Compound & Symmetry & Theory & Result \\
\hline
Ba-Cu-Ga compound BaCu3Ga2 & C2/m, #12 & r2SCAN meta-GGA & Ba 5p PDOS per atom integrated over occupied states 6.0; Ba 5p-band center vs. EF (occupied states) -13.98 eV; Cu 3d PDOS per atom integrated over occupied states 9.7; Cu 3d-band center vs. EF (occupied states) -3.29 eV; Ga 4s PDOS per atom integrated over occupied states 1.5; Ga 4s-band center vs. EF (occupied states) -6.32 eV \\
Ta-Nb-Co compound Ta3NbCo2 & Fmm2, #42 & r2SCAN meta-GGA & Ta 5d PDOS per atom integrated over occupied states 4.0; Ta 5d-band center vs. EF (occupied states) -2.23 eV; Nb 4d PDOS per atom integrated over occupied states 4.3; Nb 4d-band center vs. EF (occupied states) -2.22 eV; Co 3d PDOS per atom integrated over occupied states 7.8; Co 3d-band center vs. EF (occupied states) -2.17 eV \\
cesium potassium tungsten fluoride CsKWF6 & P-31c, #163 & r2SCAN+U & F 2p PDOS per atom integrated over occupied states 5.6; centroid of the occupied F 2p PDOS (E_VBM = 0) -4.87 eV \\
bismuth diselenide (BiSe2) & C2/m, #12 & r2SCAN+rVV10 & Bi 6s PDOS per atom integrated over occupied states 1.9; centroid of the occupied Bi 6s PDOS (E_VBM = 0) -10.23 eV; Bi 6p PDOS per atom integrated over occupied states 2.3; Se 4p PDOS per atom integrated over occupied states 4.4; centroid of the occupied Se 4p PDOS (E_VBM = 0) -2.27 eV \\